At the r2SCAN0 level, Hf16LuBa15O48 in Cm, No. 8 shows a magnetic moment per formula unit of 0.00 μB.
According to r2SCAN, ThPb5K3F17 in Pm, No. 6 has a magnetic moment per formula unit of 0.00 μB.
At the r2SCAN level, hafnium oxide (HfO2) in I4/mmm, No. 139 shows a magnetic moment per formula unit of 0.00 μB.
At the r2SCAN level, AgLi2Si2 in I41/amd, No. 141 shows a magnetic moment per formula unit of 0.00 μB.
At the r2SCAN level, Sc2MgNa2Te5 in P3m1, No. 156 shows a magnetic moment per formula unit of 0.00 μB.
According to r2SCAN+rVV10, PaTlSe3 in Pnma, No. 62 has a magnetic moment per formula unit of 0.00 μB.
At the HSE06 level, Zn3CaO4 in Pmn21, No. 31 shows a magnetic moment per formula unit of 0.00 μB.
At the HSEsol level, Mg3Cd8Zn4SnTe16 in I-4 shows a magnetic moment per formula unit of 0.00 μB.
At the r2SCAN level, Sr2PdCu3 in P6/mmm shows a magnetic moment per formula unit of 0.00 μB.
At the r2SCAN+U level, Rb2Mn2O3(TeO3)2 in R3m shows a magnetic moment per formula unit of 0.00 μB.
At the r2SCAN+U level, CrCuNaCl6 in C2, No. 5 shows a magnetic moment per formula unit of 0.00 μB.
At the PBEsol level, CuFeSe2 in P-42m (remark: in its own antiferromagnetic order) shows a magnetic moment per formula unit of 0.00 μB.